Computed values

Compound	Space group	Case	Theory	Result
BaRh2Sn	R-3m	-	DFT-PBEsol	lowest optical phonon at the zone centre (negative if imaginary) 56.46 cm⁻¹; resistivity from phonons at 300 K (in the basal plane) 23.07 μΩ cm; resistivity from phonons at 300 K (along c) 304.3 μΩ cm; electron-phonon coupling constant λ 0.550; electrons' mean free path at 300 K 4.655 nm
Li2Ba2SbBi	P-6m2	-	SevenNet-l3i5 (machine-learned potential)	lowest optical phonon at the zone centre (negative if imaginary) 51.19 cm⁻¹
TiO2	R3m	on the lattice of MoO2	rVV10	lowest optical phonon at the zone centre (negative if imaginary) -252.2 cm⁻¹
Y-Co-Ga compound Y3Co2Ga	P4/mmm	-2.25% isotropic strain within the (001) plane	HSE03	lowest optical phonon at the zone centre (negative if imaginary) 87.46 cm⁻¹
Sc-Pd-In-Ga compound ScPd4InGa2	P4/mmm	-	DFT-HSE06	lowest optical phonon at the zone centre (negative if imaginary) 64.25 cm⁻¹
hafnium titanium nitride (Hf2TiN2)	R-3m	strained +3.38% in shear between [0001] and [1-100]	PET-OMAD-S (machine-learned potential)	lowest optical phonon at the zone centre (negative if imaginary) 64.38 cm⁻¹
C40 chromium disilicide	-	(0001) in-plane biaxial strain of -3%, no out-of-plane cell relaxation	BLYP	lowest optical phonon at the zone centre (negative if imaginary) 209.6 cm⁻¹
Hg3Mg2Se3Te2	R3m	-1.5% isotropic strain within the (0001) plane	DFT-r2SCAN	lowest optical phonon at the zone centre (negative if imaginary) 15.01 cm⁻¹
nickel boride (NiB4)	R-3m	+2% isotropic strain within the (0001) plane	DFT-HSE06	lowest optical phonon at the zone centre (negative if imaginary) 274.8 cm⁻¹
C6MgN6O6Sr2	R-3	-	DFT-HSE06	lowest optical phonon at the zone centre (negative if imaginary) 100.5 cm⁻¹
calcium zinc oxide (CaZn3O4)	R-3m	-	PET-OMat-S (machine-learned potential)	lowest optical phonon at the zone centre (negative if imaginary) 81.61 cm⁻¹
CGe3Si3Zr	Pmm2	-	DFT-HSE06	lowest optical phonon at the zone centre (negative if imaginary) -56.41 cm⁻¹
RbAgGaF5	Pmmm	-	r²SCAN+D4	lowest optical phonon at the zone centre (negative if imaginary) 35.08 cm⁻¹; mean electronic relative permittivity 2.196; long-wavelength refractive index (mean over directions) 1.482
Zn2SnTe4	I-4	-	DFT (LDA)	lowest optical phonon at the zone centre (negative if imaginary) 53.07 cm⁻¹
ScTaMo4	F-43m	-	PET-MAD-S 1.6 (machine-learned potential)	lowest optical phonon at the zone centre (negative if imaginary) 142.6 cm⁻¹
SrSn4	I4/mmm	-	DFT-PBEsol	lowest optical phonon at the zone centre (negative if imaginary) 27.12 cm⁻¹